Simulation summary

Formula  Space group  Theory  Result
C5H12N2S  P21/c  r2SCAN+D4  unit cell volume 710.4 Å³; number of atoms in the cell 80
Cu2ZnSiTe4  I-4  r2SCAN+rVV10  unit cell volume 418.8 Å³; number of formula units Z 2
AlMnPt2  I4/mmm  DFT-PBE  unit cell volume 118.7 Å³; number of atoms in the cell 8
L12 FePd3  Pm-3m  DFT-PBE  unit cell volume (Z = 1) 58.78 Å³
B2 lead telluride  -  r2SCAN+rVV10  unit cell volume (2 atoms) 62.10 Å³; volume per atom 31.05 Å³
Zn2HgCdS4  Cm  Stillinger-Weber (force field)  unit cell volume 356.3 Å³; number of formula units Z 2
Sn6AuNi  R-3  r2SCAN+rVV10  unit cell volume (hexagonal axes, Z = 3) 566.1 Å³
GaAlP2  P-4m2  DFT-PBEsol  unit cell volume (4 atoms) 81.03 Å³; volume per atom 20.26 Å³
Mo2Si  I4/mcm  DFT-r2SCAN  unit cell volume (12 atoms) 173.2 Å³
Sb2S3 (antimony sulfide)  Immm  DFT-PBEsol  unit cell volume 439.6 Å³; number of formula units Z 4
Au3AgMg4  Im-3m  DFT (LDA)  unit cell volume 267.2 Å³; number of atoms in the cell 16
InAsAlN3  P21  PET-OMat-S+D3(BJ) (machine-learned potential)  unit cell volume (12 atoms) 156.1 Å³